DFT results

r2SCAN predicts that C2 Ir1 Y1 (space group Amm2) has a bulk modulus B_0 of 173 GPa. r2SCAN gives the (010) face of O4 W1 Zn2 (space group C2/c) a surface ionization potential of 6.07 eV. r2SCAN predicts that Ba3 In2 O4 S2 (space group I4/mmm) has an In–O nearest-neighbor distance of 2.19 angstrom, an In–S nearest-neighbor distance of 2.48 angstrom and a Ba–O nearest-neighbor distance of 2.80 angstrom. PBEsol predicts that the (111) face of Ga1 Sc3 (space group Pm-3m) (10.0 Å slab) has a surface formation energy of 1.36 J m⁻². r2SCAN predicts that TaNbOs8 (space group P4/m) has a computed bandgap of 0.00 eV. r²SCAN+rVV10 gives In1 S4 Sb1 (space group P2/m) a r2SCAN-BTE κ_l ∥ a at 300 K of 10.14 W/m-K, a lattice thermal cond. κ_latt ∥ b (T = 300 K, r2SCAN, Boltzmann eq.) of 11.54 W/m-K, a c-axis lattice thermal conductivity at 300 K from the Boltzmann transport equation with r2SCAN of 1.79 W/m-K, a r2SCAN BTE mean free path Λ_50 at 50% thermal conductivity accumulation at 300 K of 56.5 nm, a lattice contribution to the thermal conductivity at 300 K (directional average, single isotope per element, r2SCAN + BTE) of 7.85 W/m-K and a fractional four-phonon contribution to the inverse lifetime of heat-carrying phonons at 300 K from Boltzmann transport theory at the r2SCAN level of 5.5 %. r2SCAN predicts that Cr1 Ge1 Ti1 (space group Pnma) has a highest magnetic moment on any atom of 2.64 μ_B, a net magnetization of 0.00 T, an abs((N_↑ − N_↓)/(N_↑ + N_↓)) at E_F of 0.00 % and an energy by which FM order is favored over the best competing order of -264.5 meV per magnetic atom. r2SCAN predicts that the (331) surface of Tl2Ru2O7 (space group Fd-3m) has a surface formation energy of 1.02 J m⁻². HSE06 predicts that Ba2 Ge1 O4 (space group Pna2_1) has a computed E_g (direct) of 5.83 eV and a computed E_gap with SO coupling of 5.83 eV. r2SCAN gives Co1 Mg14 O16 V1 (space group P4/mmm) a critical temperature for antiferromagnetic order of 66 K, a T_MFA of 195 K, a Weiss temperature θ_W of -184 K, a spin-wave bandwidth of 36 meV, a maximum spin-wave velocity of 21 km/s and a slowest spin-wave velocity v_sw of 5.5 km/s. r2SCAN gives the (01-12) surface of Sc2RuZn3 (space group R-3m) (ending in half a plane of Zn over Sc) an out-of-plane displacement of outer zinc atoms (positive away from the slab centre) of -0.15 angstrom. r²SCAN+rVV10 gives a Fm-3m Ir(111)/P-3m1 SrZn2P2(0001) stack a minimum interfacial distance of 2.43 angstrom and an interface dipole barrier of 1.51 eV. r²SCAN+rVV10 predicts that Mg1 S3 Zn2 (space group Cc) has a shear modulus G of 29 GPa and a Young modulus of 76 GPa. r2SCAN gives an electron trapped by its own lattice distortion in Rh1 S1 Sn1 (space group P2_1/c) (remark: no self-trapped carrier was found) a trapping energy E_trap of 0.00 eV. r²SCAN + spin-orbit coupling predicts that holes in CuGa3P2Se2 (space group P-4m2) (remark: The undoped crystal's own electrons and holes change the coefficient by 10 μV/K or more up to 10¹⁹ per cm³ at 900 K, and the second set's often at heavier doping and lower temperature too. Those values hang on the gap, and on giving electrons and holes the same relaxation time. r2SCAN usually makes a gap too narrow. HSE06 gives these bands a gap of 1.53 eV) has a thermoelectric power at 900 K and a carrier density of 1e+18 cm⁻³ of 142 μV/K, a thermoelectric power at 900 K and a carrier density of 1e+19 cm⁻³ of 530 μV/K, a thermoelectric power at 900 K and a carrier density of 1e+20 cm⁻³ of 347 μV/K and a thermoelectric power at 900 K and a carrier density of 1e+21 cm⁻³ of 162 μV/K. HSE06@PBE gives Al2 B3 Ga1 N6 (space group P31m) a computed bandgap of 5.35 eV.